Calculated properties

Within r²SCAN, Pr$_{7}$Ni$_{3}$ (P6$_{3}$mc, No. 186) is found to have an optical absorption per unit volume of a small spherical particle in water between 400 and 700 nm of 16 μm²/μm³ and an optical absorption per unit volume of a small spherical particle in water between 700 and 1350 nm of 4.6 μm²/μm³. Within r²SCAN, YMgAg$_{4}$ (C2/m, No. 12) is found to have an optical absorption per unit volume of a small spherical particle in water between 400 and 700 nm of 24 μm²/μm³ and an optical absorption per unit volume of a small spherical particle in water between 700 and 1350 nm of 5.8 μm²/μm³. Within r²SCAN, LaPdAuSn2 (P21/m) is found to have an optical absorption per unit volume of a small spherical particle in water between 400 and 700 nm of 19 μm²/μm³ and an optical absorption per unit volume of a small spherical particle in water between 700 and 1350 nm of 7.5 μm²/μm³. Within r²SCAN, TiV$_{2}$ (I4/mmm, No. 139) is found to have an optical absorption per unit volume of a small spherical particle in water between 400 and 700 nm of 12 μm²/μm³ and an optical absorption per unit volume of a small spherical particle in water between 700 and 1350 nm of 5.6 μm²/μm³. Within r²SCAN, Ta$_{3}$SiN$_{4}$ (Pm$\bar{3}$m, No. 221) is found to have an optical absorption per unit volume of a small spherical particle in water between 400 and 700 nm of 15 μm²/μm³ and an optical absorption per unit volume of a small spherical particle in water between 700 and 1350 nm of 2.3 μm²/μm³. Cu$_{5}$AlSi$_{2}$ (Pbam, No. 55) was studied in r²SCAN, where its optical absorption per unit volume of a small spherical particle in water between 400 and 700 nm equals 19 μm²/μm³ and its optical absorption per unit volume of a small spherical particle in water between 700 and 1350 nm equals 2.6 μm²/μm³. SrCa$_{2}$Ag$_{4}$ (Immm, No. 71) was studied in r²SCAN, where its optical absorption per unit volume of a small spherical particle in water between 400 and 700 nm equals 39 μm²/μm³ and its optical absorption per unit volume of a small spherical particle in water between 700 and 1350 nm equals 5.5 μm²/μm³. Within r2SCAN+rVV10, Ca$_{2}$LaMgN (P4/mmm, No. 123) is found to have an optical absorption per unit volume of a small spherical particle in water between 400 and 700 nm of 19 μm²/μm³ and an optical absorption per unit volume of a small spherical particle in water between 700 and 1350 nm of 12 μm²/μm³.